Calculated properties

Sc2O2Se (space group Fddd) by r²SCAN shifted to the HSE06 gap => onset of direct absorption at 1 per μm 3.55 eV, calculated onset above band gap 0.59 eV, onset of direct absorption at 10 per μm 3.86 eV, direct absorption at 589 nm 0.00 per μm, efficiency of an ideal solar cell 0.5 μm thick by direct absorption 1.2 %
CrVO4-type TiPO4 by r²SCAN+U shifted to the HSE06 gap => onset of direct absorption at 1 per μm 3.45 eV, calculated onset above band gap 0.21 eV, onset of direct absorption at 10 per μm 5.12 eV, direct absorption at 589 nm 0.00 per μm, efficiency of an ideal solar cell 0.5 μm thick by direct absorption 1.0 %
Cs2KNpO5 (cesium potassium neptunium oxide) (space group Immm) by r²SCAN shifted to the HSE06 gap => onset of direct absorption at 1 per μm 4.09 eV, calculated onset above band gap 1.04 eV, onset of direct absorption at 10 per μm 4.12 eV, direct absorption at 589 nm 0.00 per μm, efficiency of an ideal solar cell 0.5 μm thick by direct absorption 0.5 %
YBi2FeO6 (yttrium bismuth iron oxide) (space group R3) by r²SCAN+U shifted to the HSE06 gap => onset of direct absorption at 1 per μm 3.70 eV, calculated onset above band gap 0.10 eV, onset of direct absorption at 10 per μm 3.78 eV, direct absorption at 589 nm 0.00 per μm, efficiency of an ideal solar cell 0.5 μm thick by direct absorption 0.5 %
P4O6 (space group P21/m) by r²SCAN+rVV10 shifted to the HSE06 gap => onset of direct absorption at 1 per μm 4.88 eV, calculated onset above band gap 0.06 eV, onset of direct absorption at 10 per μm 4.99 eV, direct absorption at 589 nm 0.00 per μm, efficiency of an ideal solar cell 0.5 μm thick by direct absorption 0.0 %
CuLaOS (space group P4/nmm) by r²SCAN shifted to the HSE06 gap => onset of direct absorption at 1 per μm 3.01 eV, calculated onset above band gap 0.12 eV, onset of direct absorption at 10 per μm 3.57 eV, direct absorption at 589 nm 0.00 per μm, efficiency of an ideal solar cell 0.5 μm thick by direct absorption 4.5 %
(C4H8O2S2)(C4H6O4) (space group P-1) by r²SCAN+rVV10 shifted to the HSE06 gap => onset of direct absorption at 1 per μm 6.14 eV, calculated onset above band gap 0.10 eV, onset of direct absorption at 10 per μm 6.96 eV, direct absorption at 589 nm 0.00 per μm, efficiency of an ideal solar cell 0.5 μm thick by direct absorption 0.0 %
CsSH (space group I4/m) by r²SCAN+rVV10 shifted to the HSE06 gap => onset of direct absorption at 1 per μm 4.73 eV, calculated onset above band gap 0.17 eV, onset of direct absorption at 10 per μm 5.33 eV, direct absorption at 589 nm 0.00 per μm, efficiency of an ideal solar cell 0.5 μm thick by direct absorption 0.0 %
Li4MgSeO6 (space group C2) by r²SCAN shifted to the HSE06 gap => onset of direct absorption at 1 per μm 5.06 eV, calculated onset above band gap 0.37 eV, onset of direct absorption at 10 per μm 5.43 eV, direct absorption at 589 nm 0.00 per μm, efficiency of an ideal solar cell 0.5 μm thick by direct absorption 0.0 %
K2NaTlCl6 (potassium sodium thallium chloride) (space group P2_1/c) by r²SCAN+rVV10 shifted to the HSE06 gap => onset of direct absorption at 1 per μm 3.76 eV, calculated onset above band gap 0.13 eV, onset of direct absorption at 10 per μm 3.96 eV, direct absorption at 589 nm 0.00 per μm, efficiency of an ideal solar cell 0.5 μm thick by direct absorption 0.4 %
C9H11N3O2 (space group P-1) by r²SCAN+rVV10 shifted to the HSE06 gap => onset of direct absorption at 1 per μm 4.52 eV, calculated onset above band gap 0.02 eV, onset of direct absorption at 10 per μm 4.53 eV, direct absorption at 589 nm 0.00 per μm, efficiency of an ideal solar cell 0.5 μm thick by direct absorption 0.0 %
C14H26N2O8 (space group C2) by r²SCAN+rVV10 shifted to the HSE06 gap => onset of direct absorption at 1 per μm 4.91 eV, calculated onset above band gap 0.36 eV, onset of direct absorption at 10 per μm 5.07 eV, direct absorption at 589 nm 0.00 per μm, efficiency of an ideal solar cell 0.5 μm thick by direct absorption 0.0 %
Ba2ZnSi2O7 (space group C2/c) by r²SCAN shifted to the HSE06 gap => onset of direct absorption at 1 per μm 6.38 eV, calculated onset above band gap 0.46 eV, onset of direct absorption at 10 per μm 7.20 eV, direct absorption at 589 nm 0.00 per μm, efficiency of an ideal solar cell 0.5 μm thick by direct absorption 0.0 %
LiTiMoO4 (space group Cmcm) by r²SCAN+U shifted to the HSE06 gap => onset of direct absorption at 1 per μm 3.09 eV, calculated onset above band gap 0.15 eV, onset of direct absorption at 10 per μm 3.22 eV, direct absorption at 589 nm 0.00 per μm, efficiency of an ideal solar cell 0.5 μm thick by direct absorption 3.6 %
ZrVO4 (zirconium vanadium oxide) (space group Cmmm) by r²SCAN+U shifted to the HSE06 gap => onset of direct absorption at 1 per μm 3.72 eV, calculated onset above band gap 1.16 eV, onset of direct absorption at 10 per μm 4.11 eV, direct absorption at 589 nm 0.00 per μm, efficiency of an ideal solar cell 0.5 μm thick by direct absorption 2.6 %
orthorhombic NdCoO3 (space group Pnma) by r²SCAN+U shifted to the HSE06 gap (remark: 4f levels left out) => onset of direct absorption at 1 per μm 3.01 eV, calculated onset above band gap 0.11 eV, onset of direct absorption at 10 per μm 3.22 eV, direct absorption at 589 nm 0.00 per μm, efficiency of an ideal solar cell 0.5 μm thick by direct absorption 4.6 %
SrAgBeF5 (space group Cmcm) by r²SCAN shifted to the HSE06 gap => onset of direct absorption at 1 per μm 6.10 eV, calculated onset above band gap 1.81 eV, onset of direct absorption at 10 per μm 7.83 eV, direct absorption at 589 nm 0.00 per μm, efficiency of an ideal solar cell 0.5 μm thick by direct absorption 0.0 %
Y2Ge2O7 (space group C2/m) by r²SCAN shifted to the HSE06 gap => onset of direct absorption at 1 per μm 6.01 eV, calculated onset above band gap 0.11 eV, onset of direct absorption at 10 per μm 6.87 eV, direct absorption at 589 nm 0.00 per μm, efficiency of an ideal solar cell 0.5 μm thick by direct absorption 0.0 %
Sr3SmRhO6 (space group R-3c) by r²SCAN shifted to the HSE06 gap (remark: 4f levels left out) => onset of direct absorption at 1 per μm 4.06 eV, calculated onset above band gap 0.11 eV, onset of direct absorption at 10 per μm 4.30 eV, direct absorption at 589 nm 0.00 per μm, efficiency of an ideal solar cell 0.5 μm thick by direct absorption 0.0 %
YBiAs2O8 (space group I-4m2) by r²SCAN shifted to the HSE06 gap => onset of direct absorption at 1 per μm 4.75 eV, calculated onset above band gap 0.01 eV, onset of direct absorption at 10 per μm 5.10 eV, direct absorption at 589 nm 0.00 per μm, efficiency of an ideal solar cell 0.5 μm thick by direct absorption 0.0 %
CsC2AsH6Se2 (space group C2/c) by r²SCAN shifted to the HSE06 gap => onset of direct absorption at 1 per μm 3.47 eV, calculated onset above band gap 0.03 eV, onset of direct absorption at 10 per μm 3.89 eV, direct absorption at 589 nm 0.00 per μm, efficiency of an ideal solar cell 0.5 μm thick by direct absorption 1.4 %
Sc2Cu2Ba3O5S2 (space group I4/mmm) by r²SCAN shifted to the HSE06 gap => onset of direct absorption at 1 per μm 3.44 eV, calculated onset above band gap 0.46 eV, onset of direct absorption at 10 per μm 4.04 eV, direct absorption at 589 nm 0.00 per μm, efficiency of an ideal solar cell 0.5 μm thick by direct absorption 1.5 %
InVF6 (indium vanadium fluoride) (space group R-3) by r²SCAN+U shifted to the HSE06 gap => onset of direct absorption at 1 per μm 5.26 eV, calculated onset above band gap 1.53 eV, onset of direct absorption at 10 per μm 7.40 eV, direct absorption at 589 nm 0.00 per μm, efficiency of an ideal solar cell 0.5 μm thick by direct absorption 0.1 %
Li4MnV3P4O16 (space group Pm) by r²SCAN+U shifted to the HSE06 gap => onset of direct absorption at 1 per μm 4.45 eV, calculated onset above band gap 0.51 eV, onset of direct absorption at 10 per μm 7.91 eV, direct absorption at 589 nm 0.00 per μm, efficiency of an ideal solar cell 0.5 μm thick by direct absorption 0.0 %